1. chalcopyrite silver aluminium diselenide in I-42d: r²SCAN √⟨u²⟩ per Cartesian component for Ag at 0 K 0.055 Å, √⟨u²⟩ per Cartesian component for Al at 0 K 0.053 Å, √⟨u²⟩ per Cartesian component for Se at 0 K 0.045 Å
2. V3InGa2O9 in P21: r²SCAN highest spin magnetic moment among all atomic sites 1.900 Bohr magnetons